1. Pu2H3Cl (P-3m1): r²SCAN plasma energy 0.57 eV, RMS Fermi velocity 0.54 ×10⁵ m/s, ρλ 102 ×10⁻¹⁶ Ω m², lowest free-carrier plasma energy 0.05 eV, ωp,max 0.69 eV, best-axis ρλ 68.8 ×10⁻¹⁶ Ω m²
2. LaRhIrGe₂ (I4̄m2): r²SCAN plasma energy 4.03 eV, RMS Fermi velocity 5.89 ×10⁵ m/s, ρλ 18.7 ×10⁻¹⁶ Ω m², lowest free-carrier plasma energy 3.05 eV, ωp,max 5.49 eV, best-axis ρλ 10.7 ×10⁻¹⁶ Ω m²
3. SrZrRh (P4/nmm): r²SCAN plasma energy 2.79 eV, RMS Fermi velocity 2.70 ×10⁵ m/s, ρλ 19.9 ×10⁻¹⁶ Ω m², lowest free-carrier plasma energy 1.11 eV, ωp,max 3.32 eV, best-axis ρλ 14.2 ×10⁻¹⁶ Ω m²
4. Pd₂RhSn (I4̄m2): r²SCAN plasma energy 5.04 eV, RMS Fermi velocity 6.35 ×10⁵ m/s, ρλ 13.0 ×10⁻¹⁶ Ω m², lowest free-carrier plasma energy 5.00 eV, ωp,max 5.07 eV, best-axis ρλ 12.8 ×10⁻¹⁶ Ω m²
5. CaMnN₂ (Pnma): r²SCAN plasma energy 2.13 eV, RMS Fermi velocity 2.82 ×10⁵ m/s, ρλ 32.7 ×10⁻¹⁶ Ω m², lowest free-carrier plasma energy 0.49 eV, ωp,max 3.42 eV, best-axis ρλ 14.0 ×10⁻¹⁶ Ω m²
6. CrRhSe₄ (C2/m): r²SCAN+rVV10 plasma energy 2.81 eV, RMS Fermi velocity 3.23 ×10⁵ m/s, ρλ 21.9 ×10⁻¹⁶ Ω m², lowest free-carrier plasma energy 1.88 eV, ωp,max 3.55 eV, best-axis ρλ 14.0 ×10⁻¹⁶ Ω m²
7. Nd2Ni5B4 (C2/m): r²SCAN plasma energy 3.04 eV, RMS Fermi velocity 3.07 ×10⁵ m/s, ρλ 17.8 ×10⁻¹⁶ Ω m², lowest free-carrier plasma energy 2.27 eV, ωp,max 3.66 eV, best-axis ρλ 13.3 ×10⁻¹⁶ Ω m²
8. Zr4Cu (I4/m): r²SCAN plasma energy 3.47 eV, RMS Fermi velocity 2.98 ×10⁵ m/s, ρλ 13.2 ×10⁻¹⁶ Ω m², lowest free-carrier plasma energy 3.20 eV, ωp,max 3.95 eV, best-axis ρλ 10.7 ×10⁻¹⁶ Ω m²